r²SCAN run on BaTl2 in P6_3/mmc finished: colour parameter L* = 84, colour parameter a* = 1, CIE b* = 9, C* value in CIELAB color space = 9
r²SCAN run on MgAg12Al6 in R-3 finished: colour parameter L* = 88, colour parameter a* = 0.00, CIE b* = 2, C* value in CIELAB color space = 2
r²SCAN run on MnPtGa in P-62m finished: colour parameter L* = 76, colour parameter a* = -3, CIE b* = 1, C* value in CIELAB color space = 4
r²SCAN run on YMgAgGa in F-43m finished: colour parameter L* = 77, colour parameter a* = 0.00, CIE b* = -4, C* value in CIELAB color space = 4
r²SCAN run on HfZrRhPd in F-43m finished: colour parameter L* = 75, colour parameter a* = 7, CIE b* = 29, C* value in CIELAB color space = 30
r²SCAN run on YNi4As2 in R-3m finished: colour parameter L* = 74, colour parameter a* = 4, CIE b* = 10, C* value in CIELAB color space = 11
r²SCAN run on IrPtGa2 in P4/mmm finished: colour parameter L* = 77, colour parameter a* = 1, CIE b* = 7, C* value in CIELAB color space = 7
r²SCAN run on HfRhAuZn in I-4m2 finished: colour parameter L* = 79, colour parameter a* = -3, CIE b* = 7, C* value in CIELAB color space = 8
r²SCAN run on Hf2PTe in P6_3/mmc finished: colour parameter L* = 69, colour parameter a* = 6, CIE b* = 6, C* value in CIELAB color space = 8
r²SCAN run on HfZr2Ga in P4/mmm finished: colour parameter L* = 80, colour parameter a* = 0.00, CIE b* = 1, C* value in CIELAB color space = 1
r²SCAN run on YPtSn4 in Cmcm finished: colour parameter L* = 83, colour parameter a* = 2, CIE b* = 0.00, C* value in CIELAB color space = 2
r²SCAN run on Ca2Ir3CuSi4 in P-4m2 finished: colour parameter L* = 83, colour parameter a* = 4, CIE b* = 18, C* value in CIELAB color space = 18
r²SCAN run on YMg7Ni5 in Imm2 finished: colour parameter L* = 79, colour parameter a* = 5, CIE b* = 0.00, C* value in CIELAB color space = 5
r²SCAN run on Sr2Cu9Al in Cmmm finished: colour parameter L* = 85, colour parameter a* = 1, CIE b* = 10, C* value in CIELAB color space = 10
r²SCAN run on Li5Au6Sn in Immm finished: colour parameter L* = 89, colour parameter a* = 0.00, CIE b* = 2, C* value in CIELAB color space = 2
r²SCAN run on Y2AgAl in P4/mmm finished: colour parameter L* = 75, colour parameter a* = 1, CIE b* = 5, C* value in CIELAB color space = 5